Calculated properties

Q: What does PBE give for BaCo2As2 [I4/mmm] (remark: other calculations of this phase find no net moment)?
A: The magnetic moment is 0.84 μB per formula unit.

Task: estimate the r2SCAN result for LuCoC [P42/mmc].
Answer: magnetic moment 0.00 μB per formula unit

Q: What does r²SCAN+D4 give for C13H7N3Se [P21]?
A: The magnetic moment is 0.00 μB per formula unit.

Task: estimate the r2SCAN result for CaLa8Ru27Si17C [Cm].
Answer: magnetic moment 0.00 μB per formula unit

Task: estimate the HSEsol result for TiCo4Ge3 [I4/mmm] (remark: another spin order may be lower).
Answer: magnetic moment 3.86 μB per formula unit

Task: estimate the r2SCAN result for Ti6CO2 [P-31m].
Answer: magnetic moment 0.00 μB per formula unit

Q: What does PBE give for AlCrO2(OH)2 [Pmc21]?
A: The magnetic moment is 0.00 μB per formula unit.

Task: estimate the r2SCAN result for RaZn2P2 [P-3m1].
Answer: magnetic moment 0.00 μB per formula unit